First-principles data

formula  symmetry  method  remark  theoretical reach of filled surface states into the gap [eV]
rhombohedral Sr$_{3}$(AsO$_{4}$)$_{2}$ (strontium orthoarsenate)  R$\bar{3}$m, #166  a search for surface states (r²SCAN)  may differ on a face or cut of like energy  0.03